| crystal | functional | remark | result |
|---|---|---|---|
| Pm-3m MgPd(110) on Ia-3 Mg3P2(110) | r²SCAN+rVV10 | this method failed a lab check: work of separation | work of separation 1.58 J/m² |
| bcc W(110) on FeCo(110) | r²SCAN+rVV10 | - | work of separation 5.49 J/m²; shortest distance across 2.54 Å; contact potential -0.229 eV |
| F-43m ZnS(110) on I-42d AgGaS2(101) | r²SCAN+rVV10 | - | work of separation 0.714 J/m²; shortest distance across 2.33 Å; interface dipole 0.101 eV |
| Ag(111) deposited on MoN-terminated MoN(11−20) (δ-MoN structure) | r²SCAN+rVV10 | - | work of separation 2.12 J/m²; work of adhesion (at most twice the metal's surface energy) 2.12 J/m²; contact angle 45 degrees; spacing 2.39 Å |
| RbNdS2(10-14) on SmSF(001) | r²SCAN+rVV10 | - | work of separation 0.482 J/m²; shortest distance across 2.75 Å; interface dipole -1.19 eV |
| Ru(0001) on NaI(100) | r²SCAN+rVV10 | this method failed a lab check: work of separation | work of separation 0.653 J/m² |
| TiN(100) on InGaP2(100) [zincblende (110)] | r²SCAN+rVV10 | this method failed a lab check: work of separation | work of separation 0.907 J/m² |
| PdCoO2(0001) on Al5C3N(0001) | r²SCAN+rVV10 | this method failed a lab check: work of separation | work of separation 3.18 J/m² |
| Zr3GeO8(001) on cubic C(100) | r²SCAN+rVV10 | - | work of separation 3.05 J/m²; shortest distance across 1.39 Å; interface dipole -0.90 eV |
| Cu(001) deposited on Sn-terminated Zr2SnC(0001) (211 MAX structure) | r²SCAN+rVV10 | - | work of separation 2.64 J/m²; work of adhesion (at most twice the metal's surface energy) 2.64 J/m²; contact angle 72 degrees; spacing 2.20 Å |
| YVO4(100) on PbTe(110) | r²SCAN+rVV10 | - | work of separation 0.725 J/m²; shortest distance across 2.40 Å; interface dipole 0.101 eV |
| C2/m TaTe2(20-1) on Pmn21 Cu2ZnSiS4(010) | r²SCAN+rVV10 | this method failed a lab check: work of separation | work of separation 0.33 J/m² |